First-principles data

1. Ac2SiCl2 (P-3m1, #164): r2SCAN+rVV10 me* in the ab plane 0.34 m_0, c-axis electron effective mass 0.57 m_0
2. MnCo2Pt8 (C2/m, #12): MACE-MPA-0 (machine-learned potential) ΔEf -0.16 eV/atom
3. YVSn (P4/nmm, #129): r2SCAN V–Sn nearest-neighbor distance 2.84 Å, Y–Sn nearest-neighbor distance 3.09 Å
4. monoclinic CuAl(10-1) covered by fcc Pt(100), coincidence cell 4: r2SCAN+rVV10 ideal work of separation (W_sep) 5.13 J/m^2, minimum interfacial distance 2.45 Å, contact potential difference Φ(Pt) − Φ(CuAl) 1.39 eV